Computed values

At the r2SCAN+rVV10 level, melt-quenched amorphous Si50B50 (at.%, 2.318 g/cc) (remark: a learned potential made the glass) shows a pressure of -2.9 GPa. According to r2SCAN+rVV10, melt-quenched amorphous B10C75H15 (2.943 g/cc) (remark: a learned potential made the glass; the glass is under strong stress) has a pressure of 21.1 GPa.